When Ir49Re3Hf12 (I4/mmm) is calculated with r2SCAN, the modulus of rigidity is 196 GPa and the Young's modulus is 487 GPa.

When Ga3RhNi2Zr3 (P-62m) is calculated with r2SCAN, the modulus of rigidity is 68.0 GPa, the Young's modulus is 178 GPa, the Poisson's ratio σ is 0.31, the mass per unit volume is 8.08 g cm⁻³, the bulk modulus of elasticity is 156 GPa and the universal anisotropy index (5G_V/GR + KV/KR − 6) is 0.78.

We ran r2SCAN on Au4MgSr2Ge3 (P-4m2) and found that its modulus of rigidity is 28.8 GPa, its Young's modulus is 76.7 GPa, its Poisson's ratio σ is 0.33, its mass per unit volume is 9.22 g cm⁻³, its bulk modulus of elasticity is 75.0 GPa and its universal anisotropy index (5G_V/GR + KV/KR − 6) is 0.36.

When ZnCoCa (Cm) is calculated with r2SCAN, the modulus of rigidity is 31.7 GPa, the Young's modulus is 81.1 GPa, the Poisson's ratio σ is 0.28, the mass per unit volume is 4.84 g cm⁻³, the bulk modulus of elasticity is 59.1 GPa and the universal anisotropy index (5G_V/GR + KV/KR − 6) is 1.0.

We ran r2SCAN on BaAsF5 (Pbcm) and found that its modulus of rigidity is 17.1 GPa, its Young's modulus is 42.2 GPa, its Poisson's ratio σ is 0.23, its mass per unit volume is 4.30 g cm⁻³, its bulk modulus of elasticity is 26.0 GPa and its universal anisotropy index (5G_V/GR + KV/KR − 6) is 0.94.

When PdCa4O6 (R-3c) is calculated with r2SCAN, the modulus of rigidity is 60.7 GPa, the Young's modulus is 156 GPa, the Poisson's ratio σ is 0.28, the mass per unit volume is 4.33 g cm⁻³, the bulk modulus of elasticity is 119 GPa and the universal anisotropy index (5G_V/GR + KV/KR − 6) is 0.53.

We ran r2SCAN on IrCaSi (Pnma) and found that its modulus of rigidity is 59.2 GPa, its Young's modulus is 153 GPa, its Poisson's ratio σ is 0.30, its mass per unit volume is 8.10 g cm⁻³, its bulk modulus of elasticity is 125 GPa and its universal anisotropy index (5G_V/GR + KV/KR − 6) is 0.44.

When AgTlTe2 (P4/nmm) is calculated with r2SCAN+rVV10, the modulus of rigidity is 12 GPa and the Young's modulus is 33 GPa.

We ran r2SCAN on FeMnNb2 (Fm-3m) and found that its modulus of rigidity is 76.7 GPa, its Young's modulus is 205 GPa, its Poisson's ratio σ is 0.34, its mass per unit volume is 8.57 g cm⁻³, its bulk modulus of elasticity is 209 GPa and its universal anisotropy index (5G_V/GR + KV/KR − 6) is 0.14.

When RuCr2C (R3m) is calculated with r2SCAN, the modulus of rigidity is 140 GPa, the Young's modulus is 348 GPa, the Poisson's ratio σ is 0.24, the mass per unit volume is 8.40 g cm⁻³, the bulk modulus of elasticity is 226 GPa and the universal anisotropy index (5G_V/GR + KV/KR − 6) is 0.23.

When BiYO3 (C2/c) is calculated with r2SCAN, the modulus of rigidity is 39.1 GPa, the Young's modulus is 98.6 GPa, the Poisson's ratio σ is 0.26, the mass per unit volume is 7.02 g cm⁻³, the bulk modulus of elasticity is 64.8 GPa and the universal anisotropy index (5G_V/GR + KV/KR − 6) is 0.68.

We ran r2SCAN on PdMg3Y4 (P4/mmm) and found that its modulus of rigidity is 24.7 GPa, its Young's modulus is 63.8 GPa, its Poisson's ratio σ is 0.29, its mass per unit volume is 4.29 g cm⁻³, its bulk modulus of elasticity is 50.4 GPa and its universal anisotropy index (5G_V/GR + KV/KR − 6) is 0.92.

When MoHfN (P4/nmm) is calculated with r2SCAN, the modulus of rigidity is 157 GPa, the Young's modulus is 394 GPa, the Poisson's ratio σ is 0.26, the mass per unit volume is 12.1 g cm⁻³, the bulk modulus of elasticity is 268 GPa and the universal anisotropy index (5G_V/GR + KV/KR − 6) is 0.18.

We ran r2SCAN on Zn2Pt2MgSr (P-3m1) and found that its modulus of rigidity is 29.3 GPa, its Young's modulus is 78.2 GPa, its Poisson's ratio σ is 0.33, its mass per unit volume is 8.82 g cm⁻³, its bulk modulus of elasticity is 74.1 GPa and its universal anisotropy index (5G_V/GR + KV/KR − 6) is 0.40.

We ran r2SCAN on Hf5Co4Rh (P4/mmm) and found that its modulus of rigidity is 77.2 GPa, its Young's modulus is 199 GPa, its Poisson's ratio σ is 0.29, its mass per unit volume is 12.6 g cm⁻³, its bulk modulus of elasticity is 159 GPa and its universal anisotropy index (5G_V/GR + KV/KR − 6) is 0.02.

When C2H4F2O6Pb2S2 (C2/c) is calculated with r2SCAN+rVV10, the modulus of rigidity is 16.0 GPa, the Young's modulus is 43.3 GPa, the Poisson's ratio σ is 0.35, the mass per unit volume is 4.98 g cm⁻³, the bulk modulus of elasticity is 45.4 GPa and the universal anisotropy index (5G_V/GR + KV/KR − 6) is 0.86.

When VTa2C2 (C2/m) is calculated with r2SCAN, the modulus of rigidity is 150 GPa, the Young's modulus is 377 GPa, the Poisson's ratio σ is 0.26, the mass per unit volume is 12 g cm⁻³, the bulk modulus of elasticity is 257 GPa and the universal anisotropy index (5G_V/GR + KV/KR − 6) is 0.39.

We ran r2SCAN on ZrCu2Bi2O4S2 (I4/mmm) and found that its modulus of rigidity is 53.8 GPa, its Young's modulus is 141 GPa, its Poisson's ratio σ is 0.31, its mass per unit volume is 7.94 g cm⁻³, its bulk modulus of elasticity is 119 GPa and its universal anisotropy index (5G_V/GR + KV/KR − 6) is 0.69.

When C12H10Br3N2Sb (P-1) is calculated with r2SCAN+rVV10, the modulus of rigidity is 7.3 GPa, the Young's modulus is 19.2 GPa, the Poisson's ratio σ is 0.32, the mass per unit volume is 2.52 g cm⁻³, the bulk modulus of elasticity is 12.3 GPa and the universal anisotropy index (5G_V/GR + KV/KR − 6) is 14.

When CoP2O6 (C2/c) is calculated with r2SCAN, the modulus of rigidity is 41 GPa and the Young's modulus is 103 GPa.

We ran r2SCAN on MnVYSi2 (I-4m2) and found that its modulus of rigidity is 61.0 GPa, its Young's modulus is 153 GPa, its Poisson's ratio σ is 0.25, its mass per unit volume is 4.95 g cm⁻³, its bulk modulus of elasticity is 102 GPa and its universal anisotropy index (5G_V/GR + KV/KR − 6) is 1.3.

When InNi2SbO6 (R3) is calculated with r2SCAN+U, the modulus of rigidity is 84 GPa and the Young's modulus is 218 GPa.

Measurements on I2O5 (P21/c) find a density of 4.98 g/cm³ (298 K). When I2O5 (P21/c) is calculated with r2SCAN, the modulus of rigidity is 17.6 GPa, the Young's modulus is 42.8 GPa, the Poisson's ratio σ is 0.22, the mass per unit volume is 5.04 g cm⁻³, the bulk modulus of elasticity is 24.1 GPa and the universal anisotropy index (5G_V/GR + KV/KR − 6) is 0.53.

When Na2UO2(P2O7) (Pna21) is calculated with r2SCAN, the modulus of rigidity is 25.4 GPa, the Young's modulus is 66.7 GPa, the Poisson's ratio σ is 0.31, the mass per unit volume is 4.33 g cm⁻³, the bulk modulus of elasticity is 57.3 GPa and the universal anisotropy index (5G_V/GR + KV/KR − 6) is 2.3.

In the lab, Cu2BaGeSe4 (trigonal, P31) shows a density of 5.462 g/cm³ (single crystal, from X-ray cell). We ran r2SCAN+rVV10 on Cu2BaGeSe4 (P3121) and found that its modulus of rigidity is 27.2 GPa, its Young's modulus is 69.8 GPa, its Poisson's ratio σ is 0.28, its mass per unit volume is 5.51 g cm⁻³, its bulk modulus of elasticity is 53.5 GPa and its universal anisotropy index (5G_V/GR + KV/KR − 6) is 0.00.

We ran r2SCAN on RbZn13 (Fm-3c) and found that its modulus of rigidity is 60.6 GPa, its Young's modulus is 143 GPa, its Poisson's ratio σ is 0.18, its mass per unit volume is 6.82 g cm⁻³, its bulk modulus of elasticity is 75.2 GPa and its universal anisotropy index (5G_V/GR + KV/KR − 6) is 0.07.

When SrPdPt (Imma) is calculated with r2SCAN, the modulus of rigidity is 43.7 GPa, the Young's modulus is 116 GPa, the Poisson's ratio σ is 0.33, the mass per unit volume is 10.7 g cm⁻³, the bulk modulus of elasticity is 110 GPa and the universal anisotropy index (5G_V/GR + KV/KR − 6) is 0.22.

When CaCu2In3 (Cmcm) is calculated with r2SCAN, the modulus of rigidity is 24.4 GPa, the Young's modulus is 64.2 GPa, the Poisson's ratio σ is 0.31, the mass per unit volume is 6.64 g cm⁻³, the bulk modulus of elasticity is 50.8 GPa and the universal anisotropy index (5G_V/GR + KV/KR − 6) is 1.8.

When BaP (Pbca) is calculated with r2SCAN+rVV10, the modulus of rigidity is 15.1 GPa, the Young's modulus is 40.1 GPa, the Poisson's ratio σ is 0.33, the mass per unit volume is 4.32 g cm⁻³, the bulk modulus of elasticity is 38.6 GPa and the universal anisotropy index (5G_V/GR + KV/KR − 6) is 0.86.

We ran r2SCAN+D4 on TaSe2 (P-6m2) and found that its modulus of rigidity is 25 GPa and its Young's modulus is 63 GPa.

When L10 ZnPd is calculated with r2SCAN, the modulus of rigidity is 60.7 GPa, the Young's modulus is 162 GPa, the Poisson's ratio σ is 0.33, the mass per unit volume is 10.2 g cm⁻³, the bulk modulus of elasticity is 161 GPa and the universal anisotropy index (5G_V/GR + KV/KR − 6) is 1.0.

We ran r2SCAN on Hf4SiN3 (P63/mmc) and found that its modulus of rigidity is 121 GPa, its Young's modulus is 308 GPa, its Poisson's ratio σ is 0.27, its mass per unit volume is 12.3 g cm⁻³, its bulk modulus of elasticity is 224 GPa and its universal anisotropy index (5G_V/GR + KV/KR − 6) is 0.33.